First-principles data

| Formula | Symmetry | Functional | Result |
|---|---|---|---|
| monoclinic Mg2Au8Sb | C2/m | DFT-r2SCAN | Mg–Au nearest-neighbor distance 2.79 Å; Au–Sb nearest-neighbor distance 2.91 Å |
| hexagonal La3RhIr2Sn3 | P-62m | DFT-r2SCAN | Rh–Sn nearest-neighbor distance 2.81 Å; Ir–Sn nearest-neighbor distance 2.89 Å; La–Ir nearest-neighbor distance 3.10 Å |
| LiYPdGe | F-43m | DFT-r2SCAN | Li–Y nearest-neighbor distance 2.81 Å; Pd–Ge nearest-neighbor distance 2.81 Å; Y–Pd nearest-neighbor distance 2.81 Å |
| hexagonal Ca3Mg2Pt3 | P63/mcm | DFT-r2SCAN | Ca–Pt nearest-neighbor distance 2.77 Å; Mg–Mg nearest-neighbor distance 2.91 Å |
| tetragonal SrCrO3 | P4/mbm | r²SCAN+U | Cr–O nearest-neighbor distance 1.87 Å; Sr–O nearest-neighbor distance 2.69 Å |
| orthorhombic Y2Ir3Ge4 | Cmce | DFT-r2SCAN | Ir–Ge nearest-neighbor distance 2.49 Å; Y–Ge nearest-neighbor distance 2.99 Å |
| tetragonal LaPtBi2 | P4/nmm | r²SCAN+rVV10 | Pt–Bi nearest-neighbor distance 2.81 Å; La–Pt nearest-neighbor distance 3.26 Å; Bi–Bi nearest-neighbor distance 3.33 Å |
| tetragonal Zr4CuZn | I422 | DFT-r2SCAN | Cu–Zn nearest-neighbor distance 2.43 Å; Zr–Cu nearest-neighbor distance 2.89 Å |
| orthorhombic CsGdZnS3 | Cmcm | r²SCAN+rVV10 | Zn–S nearest-neighbor distance 2.30 Å; Gd–S nearest-neighbor distance 2.76 Å; Cs–S nearest-neighbor distance 3.51 Å |
| monoclinic Ba8IrAu2 | C2/m | DFT-r2SCAN | Ba–Ir nearest-neighbor distance 3.04 Å; Ba–Au nearest-neighbor distance 3.20 Å |
| rhombohedral NiCr3(OH)6Cl2 | R-3m | r²SCAN+U | O–H nearest-neighbor distance 0.97 Å; Cr–O nearest-neighbor distance 2.06 Å; Ni–O nearest-neighbor distance 2.09 Å; H–Cl nearest-neighbor distance 2.12 Å |
| cubic Mn6NiGaN2 | Fm-3m | DFT-r2SCAN | Mn–N nearest-neighbor distance 1.96 Å; Mn–Ga nearest-neighbor distance 2.78 Å; Mn–Ni nearest-neighbor distance 2.78 Å |